With DFT-r2SCAN, we obtain for Ca$_3$Mn$_3$N$_5$ [P$\bar{1}$] a bulk modulus of 103 GPa.